First-principles data

| Compound | Space group | Case | Functional | Remark | Result |
|---|---|---|---|---|---|
| Co3Al | Fm-3m | - | r²SCAN | - | interband ε_2 at 3 eV 9.7; interband ε_2 at 5 eV 6.4 |
| CrP (chromium monophosphide) | Pnma | (101) face, top layer P, then CrP | r²SCAN | - | magnetic moment within the atomic spheres of the uppermost Cr atoms 2.69 μ_B |
| LaBiTe5 | Cmcm | - | r²SCAN+D4 | - | density 7.41 g/cm3; decomposition energy ΔE_d (compound minus competing phases) 111 meV/atom; Fermi-level density of states 0.27 per eV per atom |
| Pt4Cu | C2/m | cadmium on the copper site, 1/6 substitution | AM05 | doubtful: the average over energy may be far from the value at the Fermi level itself, and can even change the other way | DOS within ~0.4 eV of E_F 1.109 states/eV per atom |
| Lu2Ru0.25Ti1.75O7 | Fd-3m | configurationally random alloy | HSE | The cell didn't keep the structure that is given, since the atoms of one kind of site moved 0.18 Å together, so its values are those of a distorted form | computed bandgap energy 2.5 eV |
| C4H16Br3CeO4 | P-1 | - | r²SCAN+rVV10 | - | average Bader charge of Ce 2.16 e; average Bader charge of H 0.19 e; average Bader charge of C 0.44 e; average Bader charge of O -1.20 e; average Bader charge of Br -0.70 e |
| Al7P3AsSb3 | R3m | - | PET-MAD-S 1.6+D3(BJ) (machine-learned potential) | - | stiffness matrix element C44 33.11 GPa; ν_VRH 0.270; empirically estimated Vickers hardness 5.415 GPa; polycrystalline longitudinal sound velocity 5.660 km s⁻¹; transverse elastic wave velocity in the polycrystal 3.179 km s⁻¹; Θ_D (elastic) 364.4 K |
| V5S8 (pentavanadium octasulfide) | C2/m | - | r²SCAN | - | mean atomic volume 17 A^3/atom |